DFT results

[DFT-r2SCAN] CaYPd2 (Fm-3m): real dielectric function ε1(633 nm) = -8.6, absorptive part ε2 of the complex permittivity for 633 nm light = 7.4
[DFT-r2SCAN] CaPdTe (P63/mmc): real dielectric function ε1(633 nm) = 20, absorptive part ε2 of the complex permittivity for 633 nm light = 6.4
[DFT-r2SCAN] CaZn8 (I4/mmm): real dielectric function ε1(633 nm) = -31, absorptive part ε2 of the complex permittivity for 633 nm light = 21
[DFT-r2SCAN] Sc2MgRh4Al (P4/mmm): real dielectric function ε1(633 nm) = -7.6, absorptive part ε2 of the complex permittivity for 633 nm light = 14
[DFT-r2SCAN] TmNi2Ge2 (I4/mmm): absorptive part ε2 of the complex permittivity for 633 nm light = 10
[r²SCAN+rVV10] Ac4RhPtBr2 (P2/m): real dielectric function ε1(633 nm) = 1.6, absorptive part ε2 of the complex permittivity for 633 nm light = 9.1
[r²SCAN+rVV10] In2Po3 (Imm2): real dielectric function ε1(633 nm) = 13, absorptive part ε2 of the complex permittivity for 633 nm light = 11
[DFT-r2SCAN] Sc5MgNi6 (Immm): real dielectric function ε1(633 nm) = -2.4, absorptive part ε2 of the complex permittivity for 633 nm light = 7.4
[DFT-r2SCAN] C15 YFe2: real dielectric function ε1(633 nm) = -4.2, absorptive part ε2 of the complex permittivity for 633 nm light = 25
[r²SCAN+rVV10] Y3PtTe (P21/m): real dielectric function ε1(633 nm) = -0.83, absorptive part ε2 of the complex permittivity for 633 nm light = 12
[DFT-r2SCAN] Sr3Ag4Zn2 (C2/m): real dielectric function ε1(633 nm) = -9.6, absorptive part ε2 of the complex permittivity for 633 nm light = 10
[DFT-r2SCAN] Sc2HfIr5B2 (P4/mbm): real dielectric function ε1(633 nm) = 11, absorptive part ε2 of the complex permittivity for 633 nm light = 19
[DFT-r2SCAN] CuAu9In2 (P4/mmm): real dielectric function ε1(633 nm) = -11, absorptive part ε2 of the complex permittivity for 633 nm light = 8.6
[DFT-r2SCAN] TaMo6 (I4/mmm): real dielectric function ε1(633 nm) = -2.1, absorptive part ε2 of the complex permittivity for 633 nm light = 31
[DFT-r2SCAN] eta-Mo6Ni6C: real dielectric function ε1(633 nm) = -12, absorptive part ε2 of the complex permittivity for 633 nm light = 32
[DFT-r2SCAN] Nb4InC2Sb (P-6m2): real dielectric function ε1(633 nm) = 1.9, absorptive part ε2 of the complex permittivity for 633 nm light = 22
[DFT-r2SCAN] Pt5Cu3 (Cmmm): real dielectric function ε1(633 nm) = -17, absorptive part ε2 of the complex permittivity for 633 nm light = 20
[DFT-r2SCAN] LaRuPd2Al4 (R-3m): real dielectric function ε1(633 nm) = 1.6, absorptive part ε2 of the complex permittivity for 633 nm light = 15
[DFT-r2SCAN] Pd3CuSb (P21/m): real dielectric function ε1(633 nm) = -6.6, absorptive part ε2 of the complex permittivity for 633 nm light = 18
[DFT-r2SCAN] NbAuZn (I4mm): real dielectric function ε1(633 nm) = -0.71, absorptive part ε2 of the complex permittivity for 633 nm light = 18
[DFT-r2SCAN] RbPtGe2 (Cmcm): real dielectric function ε1(633 nm) = 2.0, absorptive part ε2 of the complex permittivity for 633 nm light = 11
[DFT-r2SCAN] Rh3GeB (P4/mbm): real dielectric function ε1(633 nm) = 4.6, absorptive part ε2 of the complex permittivity for 633 nm light = 24
[DFT-r2SCAN] MgNbRu2 (P4/mmm): real dielectric function ε1(633 nm) = 23, absorptive part ε2 of the complex permittivity for 633 nm light = 27
[DFT-r2SCAN] Mg4AgZn2 (R-3m): real dielectric function ε1(633 nm) = -16, absorptive part ε2 of the complex permittivity for 633 nm light = 29